Computed values

When AlB2-type YB₂ is calculated with DFT-r2SCAN, the cell volume V (Z = 1) is 36.43 Å³.